r2SCAN meta-GGA predicts that Zr₃CrMn₈ [P1] has a nearest neighbours (Mn–Mn) of 2.50 Å, a nearest neighbours (Cr–Mn) of 2.89 Å and a nearest neighbours (Zr–Mn) of 2.91 Å.
DFT (PBEsol) predicts that the (110) surface plane of MoRh₃Zn₂ [P4/mmm] (8.0 Å film) has a density of states within about 0.2 eV of the Fermi level of 0.640 states/eV per atom.
HSE06 hybrid DFT predicts that the (010) surface plane of SrSn₂Te₃ [C2/m] (20.5 Å film) has a computed band gap of 0.4 eV.
r2SCAN meta-GGA predicts that PtZn₂Al [Pmmn] has a volume of 14 Å³/atom.
r2SCAN+rVV10 predicts that C₁₃H₁₉NO₄ [P2₁] has an elastic constant (C11) of 24.2 GPa, an elastic constant (C12) of 10.4 GPa, an elastic constant (C13) of 9.4 GPa, an elastic constant (C22) of 25.5 GPa, an elastic constant (C23) of 8.4 GPa and an elastic constant (C33) of 40.1 GPa.
r2SCAN meta-GGA gives Pd₈In [I4/mmm] a shear modulus of 48.3 GPa, a Young's modulus of 133 GPa, a Poisson ratio of 0.37, a density of 11.6 g/cm³, a hydrostatic bulk modulus of 176 GPa and a universal anisotropy index of 1.7.
r2SCAN+rVV10 gives Be₃HgTe₄ [P4̄3m] a hole mass (harmonic mean over directions) of 0.278 m_e.
AM05 gives Mg₂Si₂PSbAs₂ [C2] (remark: doubtful: it includes the strain energy of another functional's geometry) an energy of formation of -0.2 eV/atom.
r2SCAN+rVV10 gives In₄Se₃S₂ [C2/m] (at 300 K) a median speed (heat carriers along the best direction) of 1.5 km/s and a median lifetime (heat carriers along the best direction) of 6.9 ps.
r2SCAN+rVV10 predicts that CdSnGe₂Cl₈ [P1̄] has a nearest neighbours (Ge–Cl) of 2.36 Å, a nearest neighbours (Cd–Cl) of 2.56 Å and a nearest neighbours (Sn–Cl) of 2.82 Å.
r2SCAN meta-GGA predicts that Fr₂Gd₄Cu₄S₉ [C2/m] has an energy above hull of 6 meV/atom, a density of 5.99 g/cm³ and a formation energy with spin-orbit coupling of -1.588 eV/atom.
HSE06 hybrid DFT predicts that CaCrH₅ [Pnma] has a computed band gap of 1.1 eV.
PET-OMat-S (machine-learned potential) gives SrMgPt₂Ga₄ [Amm2] a shear modulus (Hill average) of 26.63 GPa, a Young's modulus (Hill average) of 69.99 GPa, a Poisson's ratio (Hill average) of 0.314, a longitudinal speed of sound in a polycrystal of 3.443 km/s, a transverse speed of sound in a polycrystal of 1.792 km/s and an elastic Debye temperature of 221.6 K.
a learned potential, harmonic, on a structure that the potential relaxed and DFT didn't predicts that MoCoPd₃P₅ [P2₁] has a lowest optical phonon at Γ (negative if imaginary) by a learned potential of 22 cm⁻¹, a highest phonon at Γ without the LO shift by a learned potential of 489 cm⁻¹, a lowest phonon among the waves that double the cell (negative if imaginary) by a learned potential of 14 cm⁻¹, a most imaginary phonon (negative, or 0 if there is none) by a learned potential of 0 cm⁻¹, a top of the phonon spectrum by a learned potential of 490 cm⁻¹ and a mean phonon frequency by a learned potential of 246 cm⁻¹.
r2SCAN meta-GGA predicts that Nb₅Ge₃ [I4/mcm] (at 300 K) has a median free path (heat carriers) of 49 nm, a median speed (heat carriers) of 3.1 km/s and a median lifetime (heat carriers) of 17 ps.
HSE06 hybrid DFT predicts that the (011) surface plane of MgNb₂O₄ [Pbcm] (terminated by a half-occupied layer of Nb over 2 O, from the bulk band edges) has a surface ionization energy of 3.7 eV.
r2SCAN+rVV10 gives bcc Na(100) on hexagonal WC(112̄0), fit 4 a work of separation of 1.60 J/m², a shortest distance across of 2.40 Å and a contact potential of -2.14 eV.
r2SCAN+rVV10 gives hexagonal AlB₂(0001) on spinel ZnRh₂O₄(111) a shortest distance across of 1.82 Å and an interface dipole of 0.952 eV.
r2SCAN+U gives Ba₂YFeO₅ [Cmc2₁] a shear modulus of 32.3 GPa, a Young's modulus of 84.8 GPa, a Poisson ratio of 0.31, a density of 5.55 g/cm³, a hydrostatic bulk modulus of 71.8 GPa and a universal anisotropy index of 2.5.
r2SCAN+U predicts that InRhPuO₆ [P3̄1c] has a field gradient Vzz (In) of -1.10 ×10²¹ V/m², a field gradient's asymmetry (In) of 0.00, a quadrupole coupling size (In) of 20.5 MHz, a highest NQR line (In) of 3.41 MHz, a field gradient Vzz (Rh) of -5.00 ×10²¹ V/m² and a field gradient's asymmetry (Rh) of 0.00.
r2SCAN meta-GGA gives the (101) surface plane of La₂Mn₂O₃Se₂ [I4/mmm] (terminated by a half-occupied layer of MnO over La) an outer atoms move out from slab middle (O) of -0.23 Å and an outer atoms move out from slab middle (Mn) of -0.31 Å.
r2SCAN meta-GGA gives Ba₄PbO₅ [I4] a computed least direct gap with spin-orbit coupling of 3.00 eV.
r2SCAN meta-GGA gives the (101̄4) surface plane of Ta₂₀N₁₉ [R3̄m] a surface energy of 3.0 J/m2.
HSE06 hybrid DFT gives B vacancy in Ag2GaBS4 [I-4] (remark: further charges may be stable) a transition level above valence band (+1/-1) of 0.75 eV, a transition level below conduction band (+1/-1) of 2.07 eV, a transition level above valence band (-1/-3) of 1.46 eV and a transition level below conduction band (-1/-3) of 1.35 eV.